DFT results

crystal; space group; functional; result
cubic Cr4Be3Ge; Im-3m; a learned potential, harmonic, on a structure that the potential relaxed and DFT didn't; "lowest zone-center optical phonon frequency (MLIP, imaginary shown as negative) -99 1/cm; ML-potential frequency of the top Gamma-point phonon excluding the LO shift 460 1/cm; minimum phonon frequency over cell-doubling q-points with a machine-learned interatomic potential (negative values denote imaginary frequencies) -89 1/cm; frequency of the most unstable phonon mode with a machine-learned interatomic potential (negative, or 0 if all modes are stable) -99 1/cm; maximum phonon frequency (machine-learning potential) 460 1/cm"
orthorhombic ZrTi2Ni3As; Pmm2; PET-OMat, harmonic, on a structure that the potential relaxed and DFT didn't; "lowest zone-center optical phonon frequency (MLIP, imaginary shown as negative) 66 1/cm; ML-potential frequency of the top Gamma-point phonon excluding the LO shift 330 1/cm; minimum phonon frequency over cell-doubling q-points with a machine-learned interatomic potential (negative values denote imaginary frequencies) 30 1/cm; frequency of the most unstable phonon mode with a machine-learned interatomic potential (negative, or 0 if all modes are stable) 0 1/cm; maximum phonon frequency (machine-learning potential) 330 1/cm; MLIP-predicted mean phonon wavenumber 185 1/cm"